First-principles data

According to HSE06, InB4O7 (space group Pmn2_1, No. 31) has a maximum absolute local magnetic moment on In (atomic-sphere integration) of 0.19 μ_B.
According to HSE06, schafarzikite-type NiSb2O4 has a maximum absolute local magnetic moment on Ni (atomic-sphere integration) of 1.72 μ_B.
According to HSE06, Na2HgNiF7 (space group Imma, No. 74) has a maximum absolute local magnetic moment on Ni (atomic-sphere integration) of 0.85 μ_B.
According to HSE06, Fe3Br8 (space group C2/m, No. 12) has a maximum absolute local magnetic moment on Fe (atomic-sphere integration) of 3.88 μ_B and a maximum absolute local magnetic moment on Br (atomic-sphere integration) of 0.18 μ_B.